{"compound": "ScPtSi", "space_group": "#189", "method": "a learned potential, harmonic, at constant volume, on a structure that the potential relaxed and DFT didn't", "harmonic vibrational heat capacity at T = 298 K using a machine-learning force field (MLFF) [J/(mol K)]": 67.2}
{"compound": "La3Au3As4", "space_group": "C2/m", "method": "PET-MAD, harmonic, at constant volume, on a structure that the potential relaxed and DFT didn't", "harmonic vibrational heat capacity at T = 298 K using a machine-learning force field (MLFF) [J/(mol K)]": 243}
{"compound": "LaCrO4F", "space_group": "#62", "method": "a learned potential, harmonic, at constant volume, on a structure that the potential relaxed and DFT didn't", "harmonic vibrational heat capacity at T = 298 K using a machine-learning force field (MLFF) [J/(mol K)]": 133.7}
{"compound": "L21 Pd2HfAl", "method": "a learned potential, harmonic, at constant volume, on a structure that the potential relaxed and DFT didn't", "harmonic vibrational heat capacity at T = 298 K using a machine-learning force field (MLFF) [J/(mol K)]": 95.2}
{"compound": "C3H4SeS", "space_group": "#2", "method": "a learned potential, harmonic, at constant volume, on a structure that the potential relaxed and DFT didn't", "harmonic vibrational heat capacity at T = 298 K using a machine-learning force field (MLFF) [J/(mol K)]": 105.3}
{"compound": "Nb4SnB2", "space_group": "#140", "system": "element: Sn", "method": "PET-MAD, harmonic, at constant volume, on a structure that the potential relaxed and DFT didn't", "harmonic vibrational heat capacity at T = 298 K using a machine-learning force field (MLFF) [J/(mol K)]": 142.8}
{"compound": "Pb2SnF6", "space_group": "#13", "method": "a learned potential, harmonic, at constant volume, on a structure that the potential relaxed and DFT didn't", "harmonic vibrational heat capacity at T = 298 K using a machine-learning force field (MLFF) [J/(mol K)]": 208.8}
{"compound": "CaAl2O4", "space_group": "#14", "method": "a learned potential, harmonic, at constant volume, on a structure that the potential relaxed and DFT didn't", "harmonic vibrational heat capacity at T = 298 K using a machine-learning force field (MLFF) [J/(mol K)]": 119.0, "lab value": "heat capacity = 120.6 J/(mol K) (298 K)"}